Computed values

r2SCAN gives SnPb5O8 in P-1 an electron effective mass of 0.92 mₑ.